First-principles data

According to LDA, Ba2TiSnO6 (Fm-3m) has a unit cell volume (40 atoms) of 514.9 Å³ and a volume per atom of 12.87 Å³.
At the r²SCAN+U+rVV10 level, V$_{2}$AgCsCl$_{8}$ (P$\bar{3}$) shows a unit-cell volume (Z = 1) of 331.6 Å³ and a volume per atom of 27.63 Å³.
According to SevenNet-l3i5 (machine-learned potential), PtCu4Ga (P-3m1) has a cell volume of 77.93 Å³, a number of formula units Z of 1 and a volume per atom of 12.99 Å³.
According to rev-vdW-DF2, ZnGeO2 (P4mm) has a volume of the unit cell of 60.19 Å³ and a number of atoms in the cell of 4.